First-principles data

## Sc3CSe in #11
r2SCAN results
mean atoms-in-molecules (AIM) charge on Sc: 1.34 e
mean atoms-in-molecules (AIM) charge on C: -2.42 e
mean atoms-in-molecules (AIM) charge on Se: -1.59 e

## Ba4Re2O9(BO3) in #8
r2SCAN results
mean atoms-in-molecules (AIM) charge on Ba: 1.64 e
mean atoms-in-molecules (AIM) charge on Re: 2.85 e
mean atoms-in-molecules (AIM) charge on B: 2.39 e
mean atoms-in-molecules (AIM) charge on O: -1.22 e

## Ba2Ag5AmS6 in #12
r2SCAN results
mean atoms-in-molecules (AIM) charge on Ag: 0.34 e
mean atoms-in-molecules (AIM) charge on Ba: 1.49 e
mean atoms-in-molecules (AIM) charge on Am: 1.74 e
mean atoms-in-molecules (AIM) charge on S: -1.07 e

## rubidium hydrosulfide in #11
r2SCAN+rVV10 results
mean atoms-in-molecules (AIM) charge on Rb: 0.82 e
mean atoms-in-molecules (AIM) charge on H: -0.12 e
mean atoms-in-molecules (AIM) charge on S: -0.70 e

## Mo2(PO4)3 in #2
r2SCAN+U results
mean atoms-in-molecules (AIM) charge on Mo: 2.71 e
mean atoms-in-molecules (AIM) charge on P: 3.92 e
mean atoms-in-molecules (AIM) charge on O: -1.43 e

## NiAuSn6 in #148
r2SCAN results
mean atoms-in-molecules (AIM) charge on Ni: -0.59 e
mean atoms-in-molecules (AIM) charge on Au: -0.83 e
mean atoms-in-molecules (AIM) charge on Sn: 0.24 e

## Y3Ru3InGa8 in Pm-3m
r2SCAN results
mean atoms-in-molecules (AIM) charge on Y: 1.60 e
mean atoms-in-molecules (AIM) charge on Ru: -1.00 e
mean atoms-in-molecules (AIM) charge on In: -0.58 e
mean atoms-in-molecules (AIM) charge on Ga: -0.15 e

## SrAs2 in P21/c
r2SCAN+rVV10 results
mean atoms-in-molecules (AIM) charge on Sr: 1.45 e
mean atoms-in-molecules (AIM) charge on As: -0.73 e